{"compound": "Ti2AlCu", "space_group": "P4mm, #99", "method": "PET-OMat-S (machine-learned potential)", "lowest optical phonon at the zone centre (negative if imaginary) [cm⁻¹]": 152.1}
{"compound": "NiBi3", "space_group": "Pnma, #62", "method": "r2SCAN meta-GGA", "root-mean-square Fermi velocity [10⁵ m/s]": 4.12, "ratio of the middle to the lowest plasma frequency": 1.1}
{"compound": "KTaN2", "space_group": "R-3m, #166", "method": "DFT (PBE)", "density [g/cm³]": 7.40, "energy above competing phases [meV/atom]": 134, "cohesive energy [eV/atom]": 5.68}
{"compound": "In2TeSe2", "space_group": "R3m, #160", "method": "r²SCAN+rVV10, averaged at 300 K", "mean hole mass [mₑ]": 1.006}
{"compound": "HfAuTl", "space_group": "F-43m, #216", "method": "r2SCAN meta-GGA", "density [g/cm³]": 14.15, "energy above competing phases [meV/atom]": 155, "cohesive energy [eV/atom]": 4.19}
{"compound": "Ba2OTe", "space_group": "P4/nmm, #129", "method": "r2SCAN meta-GGA", "electronic permittivity by r2SCAN": 4.84}
{"compound": "AuGa2", "space_group": "Fm-3m, #225", "system": "biaxial ε∥ = +3%, (001) plane", "method": "DFT (PBE)", "density of states within about 0.2 eV of the Fermi level [states/eV per atom]": 0.320, "mean Fermi velocity [10⁵ m/s]": 10.95, "Drude plasma energy (mean over directions) [eV]": 7.701, "Drude plasma energy (in the basal plane) [eV]": 7.968, "Drude plasma energy (along c) [eV]": 7.138, "resistivity times mean free path, ρλ (mean over directions) [10⁻¹⁶ Ω m²]": 10.17}
{"compound": "TiN", "system": "at a pressure of 10 GPa", "method": "DFT (PBEsol)", "bulk modulus [GPa]": 344, "experimental value": "TiN (Fm-3m) at ambient pressure: bulk modulus 292 GPa"}
{"compound": "TiMnSnSb", "space_group": "P3m1, #156", "method": "r²SCAN+rVV10", "largest atomic moment [μB]": 3.72, "magnetisation [T]": 0.53, "size of the spin polarisation at Fermi level [%]": 36, "lead of parallel spins over the best other order [meV per magnetic atom]": 49}
{"compound": "CdPb3", "space_group": "Pm-3m, #221", "method": "MACE-MPA-0 (machine-learned potential)", "volume [Å³/atom]": 29.7}
{"compound": "Cs2SrI4", "space_group": "I-42d, #122", "method": "r²SCAN+rVV10", "formation energy [eV/atom]": -1.83}
{"compound": "AlBNAs", "space_group": "R3m, #160", "method": "revPBE", "hole mass (harmonic mean over directions) [m_e]": 0.304}
{"compound": "LaAuO2", "space_group": "R-3m, #166", "method": "r2SCAN meta-GGA", "density [g/cm³]": 7.87, "energy above competing phases [meV/atom]": 61, "cohesive energy [eV/atom]": 5.63}
{"compound": "MnCrSe2Br", "space_group": "Pnma, #62", "method": "r2SCAN meta-GGA", "density [g/cm³]": 5.05, "energy above competing phases [meV/atom]": 44, "cohesive energy [eV/atom]": 3.58}
{"compound": "ScMgPt2", "space_group": "I4/mmm, #139", "method": "r2SCAN meta-GGA", "density [g/cm³]": 11.50, "energy above competing phases [meV/atom]": 7, "cohesive energy [eV/atom]": 5.41, "states at Fermi level [per eV per atom]": 0.39}
{"compound": "HfZr2N3", "space_group": "P-3m1, #164", "method": "r2SCAN meta-GGA", "elastic constant C33 [GPa]": 438.1, "elastic constant C44 [GPa]": 190.9, "Poisson's ratio (Hill average)": 0.249, "longitudinal speed of sound in a polycrystal [km/s]": 7.180, "transverse speed of sound in a polycrystal [km/s]": 4.152, "elastic Debye temperature [K]": 601.0}
{"compound": "TiAl2Si", "space_group": "I4/mmm, #139", "method": "DFT (PBEsol)", "formation energy [eV/atom]": -0.39}
{"compound": "Ca6La6O3(BO3)8", "space_group": "Cm, #8", "method": "HSE06 hybrid DFT", "theoretical least direct gap [eV]": 6.23}
{"compound": "LiDyS2", "space_group": "P6_3mc, #186", "method": "r²SCAN+rVV10", "density [g/cm³]": 4.79, "energy above competing phases [meV/atom]": 28}
{"compound": "Ir2O2(BO3)", "space_group": "C2/c, #15", "method": "DFT (PBEsol)", "theoretical band gap [eV]": 0.00}
{"compound": "demicheleite-(Cl) (BiSCl)", "method": "evGW0 from r²SCAN", "least direct gap by evGW0 [eV]": 3.02, "experimental value": "band gap 1.89 eV (SbSI type)"}
{"compound": "3R-MoSSe", "system": "2D sheet, 2-layer slab", "method": "PBE+D3(BJ)", "cleavage energy [J/m2]": 0.61}
{"compound": "RuRh", "space_group": "R-3m, #166", "system": "neutral O interstitial (O_i), supercell of 32 atoms", "method": "DFT (PBE)", "largest shift of a host atom [Å]": 0.189}
{"compound": "α-B2O3", "space_group": "P3121", "method": "r2SCAN meta-GGA", "hydrostatic piezoelectric coefficient [pC/N]": 0.0, "largest piezoelectric shear coefficient [pC/N]": 3.0, "largest coupling of a shear thickness vibration [%]": 1.5}
{"compound": "GdB2C", "space_group": "Cmmm", "method": "r2SCAN meta-GGA", "largest atomic moment [μB]": 6.96, "magnetisation [T]": 0.00, "size of the spin polarisation at Fermi level [%]": 0.0, "lead of parallel spins over the best other order [meV per magnetic atom]": -1}
{"compound": "alpha-Zr2N2S", "method": "PBEsol on HSE06 bands with spin–orbit coupling", "hole mobility at 300 K (in the basal plane) [cm²/(V s)]": 195.3, "hole mobility at 300 K (along c) [cm²/(V s)]": 233.1, "hole mobility at 300 K (in the strained plane, on average) [cm²/(V s)]": 195.3, "hole mobility at 300 K (normal to the strained plane) [cm²/(V s)]": 233.1}
{"compound": "KNb3S6", "space_group": "P-3m1", "system": "wavelength: 555, thickness: 200", "method": "r2SCAN meta-GGA", "yellowness b*": -10, "chroma C*": 10, "share of sunlight that a flat surface absorbs [%]": 72, "width of the hyperbolic range of photon energy [eV]": 0.70, "contrast of the reflectance between polarisations at 555 nm [points]": 7}
{"compound": "CuSH", "space_group": "R3m, #160", "method": "r²SCAN+rVV10", "volume [Å³/atom]": 13.9}
{"compound": "RbLaS2", "space_group": "R-3m, #166", "method": "PET-OMAD-S (machine-learned potential)", "bulk modulus [GPa]": 33}
{"compound": "(100)-oriented Ga3NSb2 surface", "space_group": "I-4m2, #119", "system": "5.8 Å thin film", "method": "r2SCAN meta-GGA", "density of states within about 0.2 eV of the Fermi level [states/eV per atom]": 0.180}
{"compound": "CaPaP2", "space_group": "R-3m", "method": "r2SCAN meta-GGA", "magnetic moment [μB/atom]": 0.00}
{"compound": "Li2InSb", "space_group": "Fm-3m, #225", "method": "r²SCAN with spin-orbit coupling", "inversion energy by r2SCAN (negative if inverted) [eV]": -0.62}